{"formula": "tetragonal Ag10Te", "sg": "I4/mmm", "xc": "r2SCAN+rVV10", "unit cell volume [Å³]": 825.0, "number of atoms in the cell": 44, "volume per atom [Å³]": 18.75}
{"formula": "thortveitite-type Co2P2O7", "xc": "HSE", "unit cell volume [Å³]": 239.6, "number of atoms in the cell": 22}
{"formula": "orthorhombic ThMoB4", "sg": "Cmmm", "xc": "GGA-PBEsol", "unit cell volume (24 atoms) [Å³]": 266.8}
{"formula": "monoclinic PbHg5Se6", "sg": "C2/m", "xc": "BEEF-vdW", "unit cell volume (Z = 2) [Å³]": 659.5}
{"formula": "C15 PuPt2", "xc": "SOGGA", "unit cell volume (Z = 8) [Å³]": 430.9}
{"formula": "orthorhombic BaCu2Bi4", "sg": "Cmmm", "xc": "r2SCAN+D3(BJ)", "unit cell volume (Z = 2) [Å³]": 391.2}
{"formula": "trigonal CaPb2S3", "sg": "P-3m1", "xc": "r²SCAN", "unit cell volume (6 atoms) [Å³]": 153.6, "volume per atom [Å³]": 25.60}
{"formula": "monoclinic CsAsH4", "sg": "C2", "xc": "PET-OMat-S (machine-learned potential)", "remark": "doubtful: it relaxed to a cell whose proportions differ from the given one's by over 8%", "unit cell volume (12 atoms) [Å³]": 255.0}